{"formula": "Al3AuPd4La2", "sg": "P-4m2, #115", "xc": "DFT (r2SCAN)", "closest Pd–Al contact distance [angstrom]": 2.49, "closest Pd–Au contact distance [angstrom]": 2.72, "closest La–Pd contact distance [angstrom]": 3.20}
{"formula": "Pt2PdB", "sg": "Imma, #74", "xc": "DFT (r2SCAN)", "closest Pd–B contact distance [angstrom]": 2.04, "closest Pt–B contact distance [angstrom]": 2.13}
{"formula": "BiZrHfP", "sg": "P-3m1, #164", "xc": "DFT (r2SCAN)", "closest Hf–P contact distance [angstrom]": 2.58, "closest Zr–P contact distance [angstrom]": 2.60, "closest Hf–Bi contact distance [angstrom]": 3.01}
{"formula": "Rb2CuMnCl5", "sg": "Cmc21", "xc": "r2SCAN+U+rVV10", "closest Cu–Cl contact distance [angstrom]": 2.22, "closest Mn–Cl contact distance [angstrom]": 2.45, "closest Rb–Cl contact distance [angstrom]": 3.15}
{"formula": "ZrTl2I8", "sg": "C2/m, #12", "xc": "r2SCAN+rVV10", "closest I–I contact distance [angstrom]": 2.85, "closest Zr–I contact distance [angstrom]": 2.86, "closest Tl–I contact distance [angstrom]": 3.07}
{"formula": "Ni3Sm2Si5", "sg": "Ibam, #72", "xc": "DFT (r2SCAN)", "closest Ni–Si contact distance [angstrom]": 2.30, "closest Sm–Si contact distance [angstrom]": 2.89}
{"formula": "MgGeN2", "sg": "Cm, #8", "xc": "DFT (r2SCAN)", "closest Ge–N contact distance [angstrom]": 1.78, "closest Mg–N contact distance [angstrom]": 2.00}
{"formula": "Ir6NiCr", "sg": "P4/mmm, #123", "xc": "DFT (r2SCAN)", "closest Cr–Ir contact distance [angstrom]": 2.68, "closest Ir–Ir contact distance [angstrom]": 2.68, "closest Ni–Ir contact distance [angstrom]": 2.68}